Simulation summary

We ran r2SCAN meta-GGA on monoclinic Sn2La4Si (space group No. 12) and found that its plasma frequency is 1.90 eV, its rms Fermi velocity is 3.19 ×10⁵ m/s, its resistivity times mean free path is 48.2 ×10⁻¹⁶ Ω m², its lowest plasma frequency is 1.33 eV, its highest plasma frequency is 2.45 eV and its resistivity times mean free path along best axis is 32.4 ×10⁻¹⁶ Ω m². When tetragonal RuGaMnO6 (space group No. 102) is calculated with r²SCAN+U, the plasma frequency is 0.45 eV, the rms Fermi velocity is 1.10 ×10⁵ m/s, the resistivity times mean free path is 318 ×10⁻¹⁶ Ω m², the lowest plasma frequency is 0.29 eV, the highest plasma frequency is 0.52 eV and the resistivity times mean free path along best axis is 240 ×10⁻¹⁶ Ω m². We ran r²SCAN+rVV10 on monoclinic TaCo2S3 (space group No. 11) and found that its plasma frequency is 0.40 eV, its rms Fermi velocity is 2.28 ×10⁵ m/s, its resistivity times mean free path is 815 ×10⁻¹⁶ Ω m², its lowest plasma frequency is 0.10 eV, its highest plasma frequency is 0.67 eV and its resistivity times mean free path along best axis is 314 ×10⁻¹⁶ Ω m². When YNi2Sb (space group P63/mmc) is calculated with r2SCAN meta-GGA, the plasma frequency is 4.01 eV, the rms Fermi velocity is 5.03 ×10⁵ m/s, the resistivity times mean free path is 16.9 ×10⁻¹⁶ Ω m², the lowest plasma frequency is 3.01 eV, the highest plasma frequency is 4.43 eV and the resistivity times mean free path along best axis is 14.2 ×10⁻¹⁶ Ω m².